First-principles data

Task: estimate the rVV10 result for GeGa2Sb2Te7 (P3m1).
Answer: cell volume 369.3 Å³ and number of formula units Z 1

Q: What does vdW-DF-C09 give for rhombohedral barium titanate (R3m)?
A: The cell volume (hexagonal axes, 15 atoms) is 191.2 Å³.